Calculated properties

La3AgSiS7 in P63, N on S's site, site 6c at 0.12 0.59 0.77, in the growth that favours it most by r2SCAN with HSE06 band edges → formation energy in the +1 charge state with the Fermi level at the valence band maximum 2.06 eV, formation energy in the -1 charge state with the Fermi level at the valence band maximum 3.69 eV
NiOBr in No. 59 by rVV10 → heat of formation -0.76 eV per atom
CaCuN in P42/mmc, Co on Cu's site by DFT-HSE06 → (1+/0) charge transition level above the VBM 0.43 eV, (1+/0) charge transition level below the CBM 0.96 eV
Cu$_{6}$Co$_{3}$TiZr$_{2}$ in No. 69, +1.6% biaxial strain in the (001) plane, other dimensions held by DFT-HSE06 → computed band gap 0.00 eV
Ag$_{4}$PtPd$_{5}$ in No. 123 by DFT-r2SCAN → mean net atomic charge of Pd from Bader analysis -0.08 e, mean net atomic charge of Pt from Bader analysis -0.12 e, mean net atomic charge of Ag from Bader analysis 0.13 e
Cu2CoIrS4 in Pm by DFT-r2SCAN → shear modulus (VRH average) 33.22 GPa, aggregate Young's modulus Y (VRH) 90.62 GPa, mixing energy relative to CuIrS$_{2}$ and CuCoS$_{2}$ in the P21/m structure 10.36 meV per atom, VRH Poisson's ratio 0.364, longitudinal sound velocity v$_{l}$ (polycrystalline) 5.044 km/s, isotropic aggregate V$_{S}$ 2.334 km/s
ordered SrTe$_{0.25}$S$_{0.75}$ in No. 166 by r2SCAN+rVV10 shifted to the HSE06 gap → long-wavelength limit of the optical refractive index n$_{∞}$ 2.17, electronic contribution to the dielectric constant 4.72, refractive index at a wavelength of 589 nm 2.29, optical anisotropy Δn in the long-wavelength limit 0.007, optical anisotropy Δn (589 nm) 0.003, energy at which direct absorption first reaches 1 per micrometre 2.91 eV
Sn$_{2}$Ca$_{7}$GeN$_{2}$ in No. 65 by DFT-r2SCAN → solar absorptance at zero transmittance 62 %, T$_{lum}$ (film thickness 10 nm) 34 %, width of the photon-energy range with hyperbolic dispersion 0.00 eV, mean ε2 over 800–2500 nm (interband only, no Drude term) 7.6
SrTe in P63/mmc, -1.2% uniaxial strain along [11-20] by DFT-r2SCAN → mean strain normal to the load axis 0.313 %
ordered CuGaTe$_{0.5}$S$_{1.5}$ in No. 5, at 600 K by DFT-r2SCAN → cubic-to-harmonic force ratio in percent at classical thermal displacements 30, four-phonon scattering as a percentage of all scattering of heat-carrying phonons 21, percentage of κ$_{lat}$ carried by phonon coherences 5
CoBa$_{2}$Ge$_{2}$O$_{7}$ in No. 113 by r2SCAN+U → bulk modulus divided by modulus of rigidity 2.44, P-wave velocity V$_{P}$ 5.05 km/s, shear-wave speed c$_{s}$ 2.60 km/s, average speed of sound 2.91 km/s, Debye temperature (Θ$_{D}$) 342 K, glass limit of κ$_{lat}$ 0.89 W m⁻¹ K⁻¹
Co$_{2}$P$_{3}$O$_{10}$(0 1 -1) in No. 2, terminated by O over Co$_{2}$O$_{3}$ by r2SCAN+U → surface formation energy 0.19 J/m^2
ordered Sc$_{0.4}$In$_{0.2}$Al$_{0.4}$N in No. 44, neutral antisite indium on the scandium sublattice ($\mathrm{In_{Sc}}$) (site 2 of 2), 50-atom cell, from the pure elements by TM (remark: doubtful: it includes the strain energy of another functional's geometry) → formation energy 4.63 eV
TiS3 in P21/m, (001) surface, ending in 2 S over Ti, from the bulk band edges by r2SCAN+rVV10 → surface electron affinity χ 5.11 eV
Ni2TaSn in P63/mmc by DFT-r2SCAN → reflectance at a wavelength of 450 nm 50 %, reflectance at a wavelength of 550 nm 53 %, reflectance at a wavelength of 633 nm 47 %, reflectance at a wavelength of 650 nm 46 %
LuNiSb (110) (F-43m) covered by LaZn (110) (Pm-3m) by r2SCAN+rVV10 → shortest distance across the interface 2.48 angstrom, interface dipole potential step ΔV -0.549 eV
SnZn$_{2}$SrGe in No. 107 by DFT-r2SCAN → Bader volume averaged over Sr sites 20.0 Å3, Bader volume averaged over Zn sites 18.2 Å3, Bader volume averaged over Sn sites 30.2 Å3, Bader volume averaged over Ge sites 25.9 Å3
AlGaAs (Al fraction 0.6875)/In$_{0.75}$Ga$_{0.25}$As$_{0.125}$P$_{0.875}$ heterojunction, pseudomorphic on GaAs(001) by HSE06+SOC → CBM of In$_{0.75}$Ga$_{0.25}$As$_{0.125}$P$_{0.875}$ relative to Al$_{0.6875}$Ga$_{0.3125}$As -0.416 eV, VBM of Al$_{0.6875}$Ga$_{0.3125}$As relative to In$_{0.75}$Ga$_{0.25}$As$_{0.125}$P$_{0.875}$ -0.0910 eV, computed bandgap of Al$_{0.6875}$Ga$_{0.3125}$As 1.95 eV, computed bandgap of In$_{0.75}$Ga$_{0.25}$As$_{0.125}$P$_{0.875}$ 1.45 eV
Ga$_{2}$Ni$_{4}$La$_{3}$ in No. 12 by vdW-DF2 (remark: doubtful: it includes the strain energy of another functional's geometry) → heat of formation -0.46 eV per atom
MgPd2Bi in P4/mmm by DFT-r2SCAN → shortest Mg–Pd distance 2.77 angstrom, shortest Pd–Bi distance 3.00 angstrom
ordered Ta$_{0.5}$Nb$_{0.5}$O$_{2}$ in No. 12 by DFT-HSE06 → computed smallest valence-to-conduction band separation at the same k-point 1.15 eV, computed band gap including spin-orbit coupling 0.84 eV
BaAuInGa2 in Imm2 by DFT-r2SCAN → Ba 5p orbital occupancy per atom 5.9, band center ε_5p − E$_{F}$ of occupied Ba states -13.56 eV, Au 5d orbital occupancy per atom 9.6, band center ε_5d − E$_{F}$ of occupied Au states -4.87 eV, In 5s orbital occupancy per atom 1.2, band center ε_5s − E$_{F}$ of occupied In states -5.51 eV
CrCuSrS$_{3}$ in No. 11, spins 90° spiral by WC → magnetic moment per atom 0.00 μ_B/atom
ordered Hf$_{0.5}$Zr$_{0.5}$N in No. 194 by PET-OMat-S (machine-learned potential) → heat of formation -1.83 eV per atom